Calculated properties

When Ni5Ir [Cmmm] is calculated with DFT-r2SCAN, the energy above the hull (EAH) is 23 meV atom⁻¹, the atomization energy per atom is 5.05 eV/atom, the density of states at the Fermi level is 1.14 per eV per atom, the unrenormalized Sommerfeld coefficient γ_0 is 16.20 mJ/(mol K²), the ρ is 11.92 g/cm3 and the ΔH_f (incl. SOC) is 0.011 eV/atom.

We ran DFT-r2SCAN on tetragonal Al₅ZnCo₄ [P4/mmm, tetragonal] and found that its energy above the hull (EAH) is 37 meV atom⁻¹, its atomization energy per atom is 4.25 eV/atom, its density of states at the Fermi level is 0.23 per eV per atom, its unrenormalized Sommerfeld coefficient γ_0 is 5.4 mJ/(mol K²) and its ρ is 6.01 g/cm3.

When orthorhombic SrRbCl₃ [Pnma, orthorhombic] is calculated with r²SCAN+rVV10, the isochoric heat capacity C_V at T = 50 K is 62.0 J/(mol K), the isochoric heat capacity C_V at T = 100 K is 97.0 J/(mol K), the isochoric heat capacity C_V at T = 200 K is 116.0 J/(mol K), the isochoric heat capacity C_V at T = 298 K is 120.5 J/(mol K), the isochoric heat capacity C_V at T = 600 K is 123.5 J/(mol K) and the isochoric heat capacity C_V at T = 1000 K is 124.5 J/(mol K).

We ran r²SCAN+rVV10 on glassy HfYOxNy (Hf:Y = 78:22, O:N = 67:33) (remark: a learned potential made the glass) and found that its vibrational entropy at 300 K is 2.53 k_B per atom and its zero-point vibrational energy (ZPVE) is 65.7 meV atom⁻¹.